Computed values

B₃AlAsSb₃ in P3m1 was studied in HSE06 hybrid DFT, where its cell volume equals 153.5 Å³ and its number of atoms in the cell equals 8. Within r2SCAN meta-GGA, La₃ScGe₃ in C2/c is found to have a volume of the unit cell of 773.9 Å³ and a number of formula units Z of 4. Within DFT (PBEsol), ScInSi₂O₇ in C2 is found to have a volume of the conventional unit cell (Z = 2) of 259.5 Å³. Within rVV10, MoW7 in Im-3m is found to have a unit-cell volume (16 atoms) of 261.1 Å³.